DFT results

Formula; Space group; Case; Method; Remark; Result; measured
KMgAlP2; P3m1, No. 156; -; HSE06; -; E_f -0.7 eV atom⁻¹; -
mercury oxide; Pnma, No. 62; on the lattice of SnO; LDA; -; computed band-gap energy 0.0 eV; unstrained HgO (montroydite, Pnma): band gap = 1.9 eV
ilmenite CoVO3; R-3, No. 148; -; r2SCAN+rVV10; -; computed band-gap energy 0.0 eV; -
Mg4ZnCdSe6; C2, No. 5; -; MACE-MPA-0 (machine-learned potential); -; V/N 21 Å³/atom; -
In7P3As4; R3m; neutral In vacancy (site 2 of 7), 42-atom cell, from the pure elements; r2SCAN+D3(BJ); doubtful: it includes the strain energy of another functional's geometry; energy of formation 4.1 eV; -
CaNi; R-3m, No. 166; -; r2SCAN+rVV10; -; "volume dependence of the magnetic moment, ∂ln m/∂ln V 6.54; incompressibility K 33.5 GPa"; -
Zn4AsNI2; I-4, No. 82; -; r2SCAN; -; "computed smallest valence-to-conduction band separation at the same k-point 1.66 eV; computed band gap in the presence of spin-orbit coupling 1.50 eV"; -
BaZnSbF; P4/nmm, No. 129; -; r2SCAN + spin-orbit coupling; The undoped crystal's own electrons and holes change the coefficient by 10 μV/K or more up to 10²⁰ per cm³ at 300 K, up to 10²⁰ at 600 K and up to 10²¹ at 900 K, and the second set's often at heavier doping and lower temperature too. Those values, of which some even have their sign reversed, hang on the overlap, and on giving electrons and holes the same relaxation time. r2SCAN can close a real gap; "intrinsic Seebeck coefficient at 300 K -7 uV/K; intrinsic Seebeck coefficient at 900 K 4 uV/K"; -
TaMnAl; Imma; -; r2SCAN; -; V/N 15 Å³/atom; -
Zr2PS2; R-3m, No. 166; -; r2SCAN; -; V/N 22 Å³/atom; -
Ra3TeO6; P-1, No. 2; -; r2SCAN; -; "energy gain on self-trapping of an excess electron 0.69 eV; self-trapped electron level depth 2.19 eV; self-trapping energy E_ST of an electron polaron on a metal or metalloid atom 0.69 eV"; -
Ba3Lu4O9; R3, No. 146; lutetium-on-barium antisite, site 3a at 0 0 0.16, in the growth that favours it most; r2SCAN with HSE06 band edges; further charges may be stable; formation energy ΔE_f with the Fermi level at the center of the bandgap -0.66 eV; -
Zn2Ga2O5; R3m; on the lattice of Cd2Ga2O5; r2SCAN; without LO-TO splitting; ω_max(Γ) 573 cm⁻¹; -
LaNiCuAs2; I-4m2, No. 119; -; r2SCAN; -; "unscreened plasma frequency 3.97 eV; rms electron group velocity at E_F 4.60 ×10⁵ m/s; product of electrical resistivity ρ and carrier mean free path λ 15.1 ×10⁻¹⁶ Ω m²; min. plasma freq. 3.78 eV; maximum plasma frequency 4.07 eV; ρλ product along the best axis 14.6 ×10⁻¹⁶ Ω m²"; -
K2HgZn2H6; P-1, No. 2; -; r2SCAN; -; effective mass of electrons 0.52 m_0; -
MgZrAuIn; Pmmm; -; r2SCAN; -; "EFG V_zz (Mg) 1.48 ×10²¹ V/m²; quadrupole asymmetry parameter for magnesium 0.14; magnitude of the Mg quadrupole coupling constant 7.14 MHz; highest pure quadrupole resonance frequency of magnesium 2.13 MHz; EFG V_zz (Zr) -2.86 ×10²¹ V/m²"; -